r2SCAN gives the yttrium vanadium zinc nitride Y2VZnN (No. 123) a shear modulus G of 68.9 GPa, an E of 169 GPa, a ν of 0.23, a ρ_calc of 5.48 g/cm^3, a bulk modulus (K) of 101 GPa and a universal anisotropy index A^U of 0.47.

r2SCAN predicts that BaLaIn2 intermetallic (No. 123) has a shear modulus G of 17.7 GPa, an E of 45.4 GPa, a ν of 0.29, a ρ_calc of 6.04 g/cm^3, a bulk modulus (K) of 35.3 GPa and a universal anisotropy index A^U of 2.1.

r2SCAN+rVV10 predicts that the yttrium zirconium antimonide Y3ZrSb4 (No. 65) has a shear modulus G of 44.6 GPa, an E of 111 GPa, a ν of 0.25, a ρ_calc of 6.25 g/cm^3, a bulk modulus (K) of 73.8 GPa and a universal anisotropy index A^U of 1.4.

r2SCAN+rVV10 gives ilmenite-type CuVO3 (No. 148) a shear modulus G of 44 GPa and an E of 122 GPa.

r2SCAN gives the yttrium scandium zirconium phosphide YScZr2P4 (No. 10) a shear modulus G of 75.8 GPa, an E of 187 GPa, a ν of 0.23, a ρ_calc of 4.68 g/cm^3, a bulk modulus (K) of 117 GPa and a universal anisotropy index A^U of 0.73.

r2SCAN gives the scandium zirconium titanium phosphide ScZrTi2P2 (No. 107) a shear modulus G of 89.6 GPa, an E of 221 GPa, a ν of 0.24, a ρ_calc of 4.91 g/cm^3, a bulk modulus (K) of 140 GPa and a universal anisotropy index A^U of 0.52.

r2SCAN predicts that Cu3WSbTe3 (No. 160) has a shear modulus G of 23 GPa and an E of 58 GPa.

r2SCAN gives CaIrAl intermetallic (No. 57) a shear modulus G of 35.5 GPa, an E of 93.5 GPa, a ν of 0.32, a ρ_calc of 7.10 g/cm^3, a bulk modulus (K) of 84.2 GPa and a universal anisotropy index A^U of 0.85.

r2SCAN predicts that LaMg4Ru intermetallic (No. 51) has a shear modulus G of 22.8 GPa, an E of 58.5 GPa, a ν of 0.28, a ρ_calc of 3.98 g/cm^3, a bulk modulus (K) of 44.0 GPa and a universal anisotropy index A^U of 2.1.

r2SCAN predicts that Y7Ni3 intermetallic (No. 186) has a shear modulus G of 16.6 GPa, an E of 45.2 GPa, a ν of 0.36, a ρ_calc of 5.23 g/cm^3, a bulk modulus (K) of 54.7 GPa and a universal anisotropy index A^U of 0.24.

r2SCAN predicts that the calcium lanthanum tin oxide CaLa2SnO6 (No. 148) has a shear modulus G of 55.8 GPa, an E of 143 GPa, a ν of 0.28, a ρ_calc of 6.11 g/cm^3, a bulk modulus (K) of 109 GPa and a universal anisotropy index A^U of 0.75.

r2SCAN predicts that Cr4Al (I4/m) has a shear modulus G of 127 GPa and an E of 278 GPa.

r2SCAN+U gives FeMoO3 (R-3) a shear modulus G of 75 GPa and an E of 201 GPa.

r2SCAN+U gives SrMn2(P2O7)2 (No. 2) a shear modulus G of 41.3 GPa, an E of 104 GPa, a ν of 0.26, a ρ_calc of 3.52 g/cm^3, a bulk modulus (K) of 67.6 GPa and a universal anisotropy index A^U of 1.1.

r2SCAN+rVV10 gives MoTeSe (No. 187) a shear modulus G of 31 GPa and an E of 75 GPa.

r2SCAN predicts that NbFeRh6 intermetallic (No. 123) has a shear modulus G of 140 GPa, an E of 357 GPa, a ν of 0.27, a ρ_calc of 11.4 g/cm^3, a bulk modulus (K) of 259 GPa and a universal anisotropy index A^U of 0.51.

r2SCAN predicts that CaSc5In3 intermetallic (No. 193) has a shear modulus G of 42.0 GPa, an E of 103 GPa, a ν of 0.23, a ρ_calc of 4.67 g/cm^3, a bulk modulus (K) of 61.9 GPa and a universal anisotropy index A^U of 0.07.

r2SCAN+rVV10 gives C2H6NaO3PSe (No. 14) a shear modulus G of 6.7 GPa, an E of 16.3 GPa, a ν of 0.22, a ρ_calc of 2.24 g/cm^3, a bulk modulus (K) of 8.0 GPa and a universal anisotropy index A^U of 2.7.

r2SCAN+U predicts that Ba2CaCoV2F14 (No. 15) has a shear modulus G of 30.3 GPa, an E of 79.0 GPa, a ν of 0.30, a ρ_calc of 4.51 g/cm^3, a bulk modulus (K) of 67.0 GPa and a universal anisotropy index A^U of 0.15.

r2SCAN predicts that Eu2Cu(SO4)2(OH)4 (No. 14) has a shear modulus G of 29.7 GPa, an E of 77.5 GPa, a ν of 0.30, a ρ_calc of 4.47 g/cm^3, a bulk modulus (K) of 64.7 GPa and a universal anisotropy index A^U of 0.54.

r2SCAN predicts that C15b PrMgNi4 has a shear modulus G of 52.5 GPa, an E of 138 GPa, a ν of 0.31, a ρ_calc of 7.56 g/cm^3, a bulk modulus (K) of 123 GPa and a universal anisotropy index A^U of 0.12.

r2SCAN predicts that Sc2NiSi3 (Fmmm) has a shear modulus G of 76 GPa and an E of 187 GPa.

r2SCAN+rVV10 gives the bismuth indium sulfide Bi2In3S7 (No. 36) a shear modulus G of 16 GPa and an E of 44 GPa.

r2SCAN gives CaLaPtAuAs2 (No. 51) a shear modulus G of 37 GPa and an E of 98 GPa.